Calculated properties

When LaCo₂B₂ [I4/mmm] (pressure: 12 GPa) is calculated with SG4, the out-of-plane (c-axis) ρλ product is 8.307 10⁻¹⁶ Ω m².
When TeSeO4 [C2221] is calculated with GGA-PBEsol, the bulk modulus B0 is 35 GPa.
We ran r²SCAN on Ba₄LaPd₃O₁₂ [C2/m] and found that its single-crystal elastic constant C44 is 27.7 GPa, its single-crystal elastic constant C55 is 37.7 GPa, its single-crystal elastic constant C66 is 34.5 GPa, its single-crystal elastic constant C15 is 18.6 GPa, its single-crystal elastic constant C25 is 0.8 GPa and its single-crystal elastic constant C35 is -4.2 GPa.
We ran r²SCAN on a silver dopant on a mercury site (next to 4 Te) in Hg₄STe₃ [P4̄m2] (1-in-16 replacement) and found that its substitution energy is 0.41 eV.
When Ba₂ZnAsN [P2₁/m] (at a temperature of 300 K) is calculated with r2SCAN+rVV10, the cubic anharmonicity of the forces at classical thermal amplitudes as a percentage of the harmonic term is 21, the four-phonon scattering as a percentage of all scattering of heat-carrying phonons is 7 and the off-diagonal contribution to lattice thermal conductivity in percent is 4.
When COSe [R3m] is calculated with AFQMC, the cohesive energy is 4.628 eV/atom.
When CaN₂ [I4/mmm] is calculated with r²SCAN, the largest atomic magnetic moment is 0.25 Bohr magnetons, the net magnetization is 0.00 T and the energy by which FM order is favored over the best competing order is -43 meV per magnetic atom.
When La₂(HPO₃)₃·2H₂O [P1̄] is calculated with r²SCAN, the bulk modulus B0 is 44 GPa.
When ZnAl₁₄Si [Amm2] is calculated with r²SCAN, the ρ × λ (worst axis) is 7.97 ×10⁻¹⁶ Ω m².
We ran r²SCAN on Pu2Mo3Si4 [P21/c] and found that its ρ × λ (worst axis) is 38.1 ×10⁻¹⁶ Ω m² and its spin polarization of the current is -19 %.
When NaCu₂NbS₄ [Ama2] is calculated with r2SCAN + SOC, the energy separation of the spin-split valence bands is 0.00 meV and the CB spin splitting is 0.00 meV.
When Zr2RhIn [P4/mmm] is calculated with r²SCAN, the Drude plasma frequency is 3.49 eV, the rms Fermi velocity ⟨v_F²⟩^(1/2) is 3.58 ×10⁵ m/s, the ρλ is 15.6 ×10⁻¹⁶ Ω m², the lowest plasma frequency ωp is 3.48 eV, the plasma frequency along the direction where it is highest is 3.50 eV and the resistivity–mean free path product along the best axis is 15.4 ×10⁻¹⁶ Ω m².
We ran optPBE-vdW on MgCuInTe₂S [Cm] (remark: doubtful: it includes the strain energy of another functional's geometry) and found that its ΔH_mix relative to MgCuInTe₃ (Cm) and MgCuInS₃ (Cm) is 36.40 meV per atom.
We ran r²SCAN on Cu₆AsSe₂ [C2/c] and found that its Drude plasma frequency is 2.50 eV, its rms Fermi velocity ⟨v_F²⟩^(1/2) is 2.89 ×10⁵ m/s, its ρλ is 25.4 ×10⁻¹⁶ Ω m², its lowest plasma frequency ωp is 1.99 eV, its plasma frequency along the direction where it is highest is 3.03 eV and its resistivity–mean free path product along the best axis is 18.2 ×10⁻¹⁶ Ω m².
When TiRu₂IrAl₂ [Cmmm] is calculated with GGA-PBEsol, the bulk modulus B0 is 234 GPa.
When InZrTaO₆ [P3̄1c] is calculated with r²SCAN, the energy separation ΔE to the next valence band is 0.00 eV.
We ran r2SCAN+rVV10 on the (110) surface of Y2MgSe4 [Fd-3m] (ending in half a plane of YSe2 over YMgSe2, from the bulk band edges) and found that its surface electron affinity (EA) is 4.44 eV.
We ran HSE06 on K₃NaAu₂Sb₂ [Pm] and found that its calculated largest Eg near the Fermi energy is 1.202 eV and its calculated E_LUMO − E_HOMO is 1.202 eV.
We ran HSE06 on Ba₃FeUS₆ [R3̄c] and found that its calculated band gap is 2.28 eV.
When SrGeN [P4/nmm] is calculated with r²SCAN, the 400–700 nm absorption cross section per volume of a sphere in water in the small-particle limit is 41 μm²/μm³ and the 700–1350 nm absorption cross section per volume of a sphere in water in the small-particle limit is 3.5 μm²/μm³.
We ran r2SCAN+U on NaRu₂V₃O₁₂ [P1̄] and found that its average volume per atom is 13.3 Å^3/atom.
We ran r²SCAN on Li₅TaO₅ [C2/m] and found that its average volume per atom is 9.7 Å^3/atom.
We ran r²SCAN on MgZnAl [P6̄2m] and found that its wavelength of the dip in reflectivity is 570 nm and its reflectance at the dip is 67 %.
When Zr₂₈Ti₈CoIn₈Pb₈C₂₀Bi₃ [Cm] is calculated with r²SCAN, the ρ is 7.74 g/cm3, the energy above the convex hull of competing phases is 69 meV per atom, the cohesive energy is 6.02 eV/atom and the density of states at the Fermi level is 0.33 per eV per atom.